orthorhombic Mn-Ni-Pt compound Mn2NiPt5 [Pbam]
functional: DFT-r2SCAN
distance to the convex hull: 1 meV/atom
E_coh per atom: 5.43 eV per atom
DOS at EF: 0.50 per eV per atom
bare electronic specific heat coefficient γ: 9.52 mJ/(mol K²)
density ρ: 16.47 g/cm^3
formation energy E_f calculated with spin–orbit coupling (SOC): -0.471 eV per atom